According to r2SCAN, YAlO3 [Imma] (-3% uniaxial strain along [100]) has a static dielectric constant ε_0 of 19. Measurements on unstrained YAlO3 (Pnma) find a static permittivity of 15.7 (at 10 GHz).